- YZrNi$_{4}$ (#216): r2SCAN states at the Fermi level 0.74 per eV per atom
- MgHfZn$_{6}$ (#38): r2SCAN states at the Fermi level 0.31 per eV per atom